DFT results

LaAgSe2 in R-3m
functional: r²SCAN+rVV10
nearest neighbours (Ag–Se): 2.93 Å
nearest neighbours (La–Se): 3.00 Å

Y₆As₃PSe₂ in C2/m
functional: DFT (r2SCAN)
nearest neighbours (Y–As): 2.82 Å
nearest neighbours (Y–P): 2.83 Å
nearest neighbours (Y–Se): 2.93 Å

Gd₅O₄(TeO₃)₂Cl₃ in C2/m
functional: DFT (r2SCAN)
nearest neighbours (Te–O): 1.83 Å
nearest neighbours (Gd–O): 2.19 Å
nearest neighbours (Gd–Cl): 2.90 Å

zinc-blende indium arsenide
functional: r²SCAN+rVV10
nearest neighbours (In–As): 2.63 Å

La2Pd12Si7 in P-3
functional: DFT (r2SCAN)
nearest neighbours (Pd–Si): 2.42 Å
nearest neighbours (La–Si): 3.15 Å

Y₄PtGa₁₂ in Im3̄m
functional: DFT (r2SCAN)
nearest neighbours (Pt–Ga): 2.56 Å
nearest neighbours (Ga–Ga): 2.75 Å
nearest neighbours (Y–Ga): 3.03 Å

Ba₂Sr₂Ga₃ in C2/m
functional: DFT (r2SCAN)
nearest neighbours (Ga–Ga): 2.61 Å
nearest neighbours (Sr–Ga): 3.31 Å
nearest neighbours (Ba–Ga): 3.41 Å

Sc3Fe8Al in R3m
functional: DFT (r2SCAN)
nearest neighbours (Fe–Fe): 2.41 Å
nearest neighbours (Fe–Al): 2.84 Å
nearest neighbours (Sc–Fe): 2.84 Å